Calculated properties

When BeGeAs2 [I-42d] is calculated with r²SCAN with spin–orbit coupling, the SO split-off energy is 0.31 eV, the energy separation of the spin-split valence bands is 0.00 meV, the spin-splitting parameter α of the valence band is 0.06 eV Å and the conduction-electron spin splitting is 1 meV.